compound & space group & system & method & remark & result \\
\hline
LiAc6Si2S14 & P3 & - & DFT-HSE06 & - & calculated band-gap energy 0.00 eV \\
monoclinic N$_{2}$PtS$_{2}$ & No. 12 & oxygen substitutional on nitrogen, in equilibrium with the phases into which the crystal would decompose & r2SCAN+rVV10 with HSE06 band edges & - & defect formation energy ΔH$_{D}$,q (q = 0, E$_{F}$ = E$_{V}$) 2.34 eV \\
tetragonal P$_{2}$RhTi$_{3}$ & No. 115 & - & DFT-r2SCAN & - & bare Drude plasma energy 2.37 eV; minimum unscreened plasma energy over polarizations 1.95 eV; energy of the lowest-lying plasmon 19.26 eV; solar absorptance of an opaque sample 42 %; luminous transmittance of a 10 nm thick film 19 %; spectral extent of optical hyperbolicity 0.00 eV \\
orthorhombic MnO$_{4}$Rh & No. 65 & - & r2SCAN+U & - & ε″ (interband, 3 eV) 9.2; ε″ (interband, 5 eV) 8.0 \\
monoclinic C$_{3}$La$_{2}$Mo$_{2}$ & No. 12 & - & SevenNet-l3i5 (machine-learned potential) & - & cell volume per atom 17.3 Å³/atom \\
monoclinic AgAuCoNiSn$_{4}$ & No. 8 & - & DFT-r2SCAN & - & DOS near E$_{F}$ (about ±0.2 eV) 0.521 states/eV per atom \\
monoclinic Mo$_{2}$Ta$_{5}$Ti$_{5}$ & No. 12 & - & DFT-r2SCAN & - & cell volume per atom 17.1 Å³/atom \\
cubic IrMgSb & No. 216 & - & DFT-r2SCAN & - & mean Bader charge on magnesium atoms 1.61 e; mean Bader charge on iridium atoms -1.79 e; mean Bader charge on antimony atoms 0.19 e \\
Ba6SrZr(BO3)6 & R-3 & electrons & r2SCAN+SOC & The electrons are so heavy that they may hop rather than move in bands, which the calculation assumes & max. power factor/τ (T = 300 K) 1.8 ×10¹⁰ W/(m K² s); max. power factor/τ (T = 600 K) 1.4 ×10¹⁰ W/(m K² s); max. power factor/τ (T = 900 K) 1.1 ×10¹⁰ W/(m K² s) \\
wurtzite GaN & - & interstitial beryllium atom paired with a phosphorus substitutional on nitrogen & DFT-HSE06 & the host may rearrange around P_N–Be_i(0); shallow levels aren't counted & q$_{min}$ (most negative stable charge) 0 e \\
ScRuRhSb & F-43m & - & DFT-r2SCAN & - & occupation n_5s per Sb atom 1.4; normalized first moment of the occupied Sb 5s projected density of states about E$_{F}$ -11.26 eV; occupation n_5p per Sb atom 3.3; normalized first moment of the occupied Sb 5p projected density of states about E$_{F}$ -5.08 eV \\
tetragonal O$_{4}$WZr & No. 141 & - & r2SCAN+U & - & vibrational Helmholtz free energy at 50 K 71 meV per atom; vibrational Helmholtz free energy at 100 K 70 meV per atom; vibrational Helmholtz free energy at 200 K 62 meV per atom; vibrational Helmholtz free energy at 298 K 48 meV per atom; vibrational Helmholtz free energy at 600 K -30 meV per atom; vibrational Helmholtz free energy at 1000 K -190 meV per atom \\